Calculated properties

- Sr2AsO4Cl (#57): r2SCAN magnetic moment per formula unit 0.00 μB
- FeOCl (#59): HSEsol (remark: in its own antiferromagnetic order) magnetic moment per formula unit 0.00 μB